DFT results

## CdInSbSe in R3m, (11-20) surface, 13.4 Å film
DFT-LDA results
calculated Eg (direct): 0.605 eV

## Ti2NbAl5 in I4/mmm
HSE06 hybrid DFT results
calculated E_gap: 0.00 eV